| Crystal | Symmetry | Method | Result |
|---|---|---|---|
| Ca2In2Se5 | #164 | HSE06+D3 | unit cell volume (9 atoms) 258.6 Å³ |
| CoPd | #166 | GGA-PBE | cell volume V (hexagonal axes, Z = 3) 80.17 Å³ |
| Pt2PN3 | #4 | GGA-PBEsol | unit cell volume 129.6 Å³; number of formula units Z 2 |
| Fe3Pt4In | #47 | DFT-LDA | cell volume V (8 atoms) 111.8 Å³; volume per atom 13.98 Å³ |